Computed values

DFT-r2SCAN run on Sr2ZrTiO6 (Pmm2) finished: cell volume = 132.8 Å³, number of formula units Z = 1
DFT (LDA) run on cubic Zn3P2 (Pn-3m, #224) finished: cell volume (Z = 2) = 170.8 Å³, volume per atom = 17.08 Å³
PET-OMat-S (machine-learned potential) run on cubic Cd3ZnSe4 (P-43m, #215) finished: cell volume = 225.8 Å³, number of formula units Z = 1
DFT-r2SCAN run on tetragonal La4Cu3O4S4 (I-42m, #121) finished: cell volume (Z = 2) = 533.4 Å³, volume per atom = 17.78 Å³
DFT-HSE06 run on InBF4 (F-43m) finished: cell volume = 431.5 Å³, number of atoms in the cell = 24, volume per atom = 17.98 Å³
DFT-r2SCAN run on orthorhombic Ti3Mo (Amm2, #38) finished: cell volume (8 atoms) = 133.2 Å³
GFN1-xTB (tight binding) run on tetragonal In2AlP2As (I-4m2, #119) finished: cell volume = 297.2 Å³, number of formula units Z = 2, volume per atom = 24.77 Å³
rigid-ion Morse (force field) run on LiNbO3-type ZnTiO3 finished: cell volume (hexagonal axes) = 303.5 Å³, number of formula units Z = 6, volume per atom = 10.12 Å³
DFT (LDA) run on cubic CuSe (F-43m, #216) finished: cell volume (Z = 4) = 151.9 Å³, volume per atom = 18.98 Å³
EAM (force field) run on rhombohedral AgAl4 (R-3m, #166) finished: cell volume (hexagonal axes) = 249.4 Å³, number of atoms in the cell = 15
MACE-MPA-0 (machine-learned potential) run on monoclinic CsSrI3 (Cm, #8) finished: cell volume = 548.0 Å³, number of atoms in the cell = 10, volume per atom = 54.80 Å³
HSE06+D3 run on monoclinic C10H2Cl2O2S2 (C2/c, #15) finished: cell volume (144 atoms) = 2119 Å³
PET-OMat-S (machine-learned potential) run on tetragonal Ti3MoCu2 (P4/mmm, #123) finished: cell volume = 90.25 Å³, number of atoms in the cell = 6, volume per atom = 15.04 Å³
DFT-r2SCAN run on Sr2MnO3Cl (P4/nmm) finished: cell volume = 219.8 Å³, number of formula units Z = 2
DFT-r2SCAN run on Lu3O4I (R-3m) finished: cell volume (hexagonal axes) = 393.8 Å³, number of formula units Z = 3, volume per atom = 16.41 Å³
DFT-r2SCAN run on Cd3Zn3SeOTe4 (Cm) finished: cell volume (24 atoms) = 656.9 Å³
rVV10 run on tetragonal BiOI (P4/nmm) finished: cell volume = 152.5 Å³, number of atoms in the cell = 6, volume per atom = 25.42 Å³
MACE-MPA-0 (machine-learned potential) run on tetragonal Sc3PdN (I4/mcm, #140) finished: cell volume (20 atoms) = 335.4 Å³
r²SCAN+rVV10 run on triclinic C9H14O3 (P-1, #2) finished: cell volume (52 atoms) = 417.6 Å³
r²SCAN+rVV10 run on triclinic InSbSiSe5 (P-1, #2) finished: cell volume (64 atoms) = 1749 Å³
PET-OMAD-S (machine-learned potential) run on tetragonal Ta4VC5 (I4/mmm, #139) finished: cell volume = 211.9 Å³, number of atoms in the cell = 20
DFT-HSE06 run on monoclinic Y3In4Al2 (C2/m, #12) finished: cell volume = 426.1 Å³, number of formula units Z = 2
optB88-vdW run on tetragonal LuSi2 (I4_1/amd, #141) finished: cell volume = 223.1 Å³, number of atoms in the cell = 12, volume per atom = 18.59 Å³
MACE-MPA-0 (machine-learned potential) run on HfVW2N2 (Amm2) finished: cell volume = 152.2 Å³, number of formula units Z = 2